MnFeNi₄O₈ (space group F-43m); r²SCAN (remark: another spin order may be lower); magnetic moment: 14.99 μB per formula unit
CoPt₇Ge₂ (space group Cm); r²SCAN (remark: another spin order may be lower); net moment: 2.45 μB/formula unit